r2SCAN+rVV10 run on Pd2SeS3 in No. 4, -2.4% isotropic strain within the (001) plane finished: longest distance from Se to its first shell of neighbours = 2.423 Å, strain normal to the (001) plane = 4.335 %